With self-consistent phonons (a learned potential corrected by PBEsol, on DFT's structure as the potential relaxed it when warm), we obtain for LiLuS2 in R-3m, rhombohedral (temperature: 300) a phonon free energy F_ph (300 K, SCPH, PBEsol-corrected machine-learning force field) of -7.8 meV atom⁻¹, a phonon entropy S_ph (300 K, SCPH, PBEsol-corrected machine-learning force field) of 117.6 J/(mol K) and a SCPH phonon stabilisation temperature with an interatomic potential corrected to PBEsol of 0.0 K.